First-principles data

HISS gives the point defect Y(i) (q = 0) in Y3PtAl3Si2 (space group P-62m) (27-atom cell) a density of states N(E) averaged over approximately EF ± 0.4 eV of 0.310 states/eV per atom.